First-principles data

- YNiSi (space group I41md): PBEsol unit cell volume 211.3 Å³, number of atoms in the cell 12
- ScH (space group P4/nmm): vdW-DF3-opt2 unit cell volume 52.84 Å³, number of formula units Z 2
- Ga5PtPdCa (space group Imm2): r2SCAN unit cell volume 289.6 Å³, number of formula units Z 2
- SnTiS4 (space group P2/m): PBE+D3(BJ) unit cell volume 122.6 Å³, number of formula units Z 1, volume per atom 20.43 Å³
- L10 FePt (space group P4/mmm): r2SCAN unit cell volume (Z = 1) 28.01 Å³
- Sc5MgCo4 (space group P4/mmm): r2SCAN unit cell volume 172.0 Å³, number of formula units Z 1
- ordered GaP0.4Sb0.6 (space group I-4m2): PBEsol unit cell volume (20 atoms) 498.4 Å³, volume per atom 24.92 Å³
- InHgTeI (space group P3m1): r2SCAN+rVV10 unit cell volume 145.8 Å³, number of atoms in the cell 4
- Sr5Pt2Ag2 (space group Cmce): r2SCAN unit cell volume (Z = 4) 1100 Å³
- Bi4O4Se3 (space group Amm2): r2SCAN+rVV10 unit cell volume (22 atoms) 429.9 Å³
- Mg2Si (space group P31m): PBE unit cell volume (18 atoms) 340.0 Å³, volume per atom 18.89 Å³
- PtLaSb (space group P3m1): PBEsol unit cell volume (3 atoms) 74.08 Å³
- Cs2NaRhF6 (space group Fm-3m): r2SCAN+rVV10 unit cell volume 647.2 Å³, number of atoms in the cell 40
- Mg5Te4S (space group I-4): r2SCAN+rVV10 unit cell volume 616.4 Å³, number of formula units Z 2
- Ca3Ni13B2 (space group P6/mmm): PBE unit cell volume 234.7 Å³, number of formula units Z 1
- Al5Co4Ti3 (space group Pm): SevenNet-0 (machine-learned potential) unit cell volume 162.3 Å³, number of formula units Z 1
- KRb2P (space group P63/mmc): HSE06 unit cell volume (Z = 2) 309.0 Å³
- Cu2AgAu3 (space group P4/mmm): r2SCAN unit cell volume 92.90 Å³, number of formula units Z 1
- Al4Ga2O9 (space group C2/m): r2SCAN unit cell volume 580.8 Å³, number of formula units Z 4, volume per atom 9.680 Å³
- Li3PrBi2 (space group P-3m1): r2SCAN unit cell volume 144.1 Å³, number of formula units Z 1
- CoCu7Al2 (space group Pm): PBEsol unit cell volume 119.1 Å³, number of atoms in the cell 10
- HfSnO4 (space group P-4m2): SevenNet-0 (machine-learned potential) unit cell volume 69.99 Å³, number of atoms in the cell 6
- RuB2 (space group R-3m): optB86b-vdW unit cell volume (hexagonal axes) 80.37 Å³, number of atoms in the cell 9, volume per atom 8.930 Å³
- CaBaSbBr (space group R-3m): PBEsol unit cell volume (hexagonal axes) 890.7 Å³, number of formula units Z 6